Q: What does r2SCAN with HSE06 band edges give for a C_P center in monoclinic Ca₃Ge₂P₄ (space group P2₁/c) (site 4e at 0.04 0.69 0.22, in the growth that favours it most) (remark: further charges may be stable)?
A: The formation energy with the Fermi level at midgap is 2.24 eV.

Task: estimate the r2SCAN with HSE06 band edges result for a Hᵢ center in monoclinic In₅RbS₈ (space group C2/m) (in the growth that favours it most) (remark: further charges may be stable).
Answer: formation energy with the Fermi level at midgap 0.66 eV

Task: estimate the r2SCAN with HSE06 band edges result for a Ba_Rb center in trigonal YTbRb₂O₄ (space group P3̄m1) (in the growth that favours it most) (remark: further charges may be stable).
Answer: formation energy with the Fermi level at midgap -0.21 eV

Q: What does r2SCAN with HSE06 band edges give for a Mg_Be center in antifluorite Be₂C (in the growth that favours it most)?
A: The formation energy with the Fermi level at midgap is 2.45 eV.

Task: estimate the r2SCAN with HSE06 band edges result for a V_Si center in tetragonal ordered ZnSn₀.₅Si₀.₅P₂ (space group I4̄) (in the growth that favours it most) (remark: further charges may be stable).
Answer: formation energy with the Fermi level at midgap 1.59 eV

Q: What does r2SCAN+rVV10 with HSE06 band edges give for a V_Ag center in tetragonal InAgSe₂ (in the growth that favours it most)?
A: The formation energy with the Fermi level at midgap is 0.30 eV.

Q: What does r2SCAN+rVV10 with HSE06 band edges give for a V_Ag center in monoclinic Bi₂AgSe₃Cl (space group P2₁/m) (in the growth that favours it most) (remark: further charges may be stable)?
A: The formation energy with the Fermi level at midgap is 0.09 eV.

Q: What does r2SCAN with HSE06 band edges give for a Ni_Sn center in chalcopyrite SnZnN₂ (in equilibrium with the phases into which the crystal would decompose)?
A: The formation energy with the Fermi level at midgap is 3.82 eV.

Task: estimate the r2SCAN with HSE06 band edges result for P on Cr's site in RbBiCr4O14 (space group P21/c) (site 4e at 0.23 0.05 0.63, in equilibrium with the phases into which the crystal would decompose).
Answer: formation energy with the Fermi level at midgap 1.06 eV

Task: estimate the r2SCAN+rVV10 with HSE06 band edges result for a N_S center in orthorhombic Bi₂La₄S₉ (space group Pnma) (site 4c at 0.44 0.25 0.21, in the growth that favours it most).
Answer: formation energy with the Fermi level at midgap 3.03 eV

Q: What does r2SCAN with HSE06 band edges give for a S_P center in beta-CdP₂ (site 8b at 0.02 0.02 0.63, in the growth that favours it most)?
A: The formation energy with the Fermi level at midgap is 1.44 eV.

Task: estimate the r2SCAN with HSE06 band edges result for a Cu_Ga center in monoclinic ordered CuGaSe₁.₅S₀.₅ (space group C2) (in the growth that favours it most) (remark: further charges may be stable).
Answer: formation energy with the Fermi level at midgap 0.45 eV

Task: estimate the r2SCAN with HSE06 band edges result for Mg on Sc's site in CaSc2S4 (space group Pnma) (site 4c at 0.06 0.25 0.39, in the growth that favours it most) (remark: further charges may be stable).
Answer: formation energy with the Fermi level at midgap 0.21 eV

Q: What does r2SCAN with HSE06 band edges give for a V_As center in xenotime-type HoAsO₄ (in the growth that favours it most)?
A: The formation energy with the Fermi level at midgap is 6.37 eV.

Task: estimate the r2SCAN with HSE06 band edges result for a Vac_V center in brannerite-type V₂MgO₆ (in the growth that favours it most).
Answer: formation energy with the Fermi level at midgap 5.59 eV

Task: estimate the r2SCAN with HSE06 band edges result for a Ga_Ta center in wolframite-type TaGaO₄ (space group P2/c) (in the growth that favours it most) (remark: further charges may be stable).
Answer: formation energy with the Fermi level at midgap 1.35 eV

Task: estimate the r2SCAN with HSE06 band edges result for a N_O center in rhombohedral Sc₆TeO₁₂ (space group R3̄) (site 18f at 0.03 0.19 0.88, in the growth that favours it most) (remark: further charges may be stable).
Answer: formation energy with the Fermi level at midgap 3.58 eV

Task: estimate the r2SCAN with HSE06 band edges result for an As_Sb center in cubic PtYSb (space group F4̄3m) (in the growth that favours it most).
Answer: formation energy with the Fermi level at midgap 0.40 eV

Q: What does r2SCAN with HSE06 band edges give for a Mg_Al center in monoclinic Al₂GaN₃ (space group Cm) (site 2a at 0.39 0 0.28, in the growth that favours it most) (remark: further charges may be stable)?
A: The formation energy with the Fermi level at midgap is 0.54 eV.

Q: What does r2SCAN with HSE06 band edges give for a V_O center in monoclinic NbCuO₃ (space group C2/m) (site 4i at 0.13 0 0.44, in the growth that favours it most) (remark: further charges may be stable)?
A: The formation energy with the Fermi level at midgap is 2.61 eV.

Q: What does r2SCAN with HSE06 band edges give for a Mg_Ca center in orthorhombic SnCa₂ (space group Pnma) (site 4c at 0.16 0.25 0.57, in the growth that favours it most)?
A: The formation energy with the Fermi level at midgap is 0.18 eV.

Q: What does r2SCAN with HSE06 band edges give for a Zr_Y center in orthorhombic GaY₃S₆ (space group Cmc2₁) (site 4a at 0 0.1 0, in the growth that favours it most)?
A: The formation energy with the Fermi level at midgap is 0.05 eV.

Q: What does r2SCAN with HSE06 band edges give for a Hᵢ center in orthorhombic BaCO₃ (space group Pmmn) (in the growth that favours it most)?
A: The formation energy with the Fermi level at midgap is 1.96 eV.

Q: What does r2SCAN with HSE06 band edges give for Al on Sn's site in BaCu2SnS4 (space group P3121) (in the growth that favours it most)?
A: The formation energy with the Fermi level at midgap is 0.12 eV.

Task: estimate the r2SCAN+rVV10 with HSE06 band edges result for Co on Mg's site in Mg2CdZnSe4 (space group I-42m) (in the growth that favours it most).
Answer: formation energy with the Fermi level at midgap 0.14 eV

Q: What does r2SCAN+rVV10 with HSE06 band edges give for a V_Sb center in triclinic RbSbS₂ (space group P1̄) (site 2i at 0.31 0.42 0.85, in the growth that favours it most) (remark: further charges may be stable)?
A: The formation energy with the Fermi level at midgap is 0.90 eV.

Q: What does r2SCAN+rVV10 with HSE06 band edges give for a Ho_Bi center in tetragonal Bi₂OS₂ (space group P4/nmm) (site 2c at 0.25 0.25 0.09, in the growth that favours it most)?
A: The formation energy with the Fermi level at midgap is 0.47 eV.

Q: What does r2SCAN+rVV10 with HSE06 band edges give for Sn on In's site in Ag2In2Te3S (space group C2) (in the growth that favours it most)?
A: The formation energy with the Fermi level at midgap is 0.46 eV.

Q: What does r2SCAN+rVV10 with HSE06 band edges give for a F_Te center in orthorhombic ordered CdTe₀.₂₅Se₀.₇₅ (space group Pmm2) (in the growth that favours it most) (remark: further charges may be stable)?
A: The formation energy with the Fermi level at midgap is 0.90 eV.

Task: estimate the r2SCAN with HSE06 band edges result for a V_Y center in 3R-CuYO₂ (in the growth that favours it most) (remark: further charges may be stable).
Answer: formation energy with the Fermi level at midgap 1.57 eV

Q: What does r2SCAN+rVV10 with HSE06 band edges give for a F_Te center in orthorhombic ordered Mg₀.₂₅Cd₀.₇₅Te (space group Amm2) (site 2b at 0.5 0 0.12, in the growth that favours it most)?
A: The formation energy with the Fermi level at midgap is 1.59 eV.

Task: estimate the r2SCAN with HSE06 band edges result for a F_O center in triclinic W₂Li₂O₇ (space group P1̄) (site 2i at 0.08 0.71 0.87, in the growth that favours it most) (remark: further charges may be stable).
Answer: formation energy with the Fermi level at midgap 0.12 eV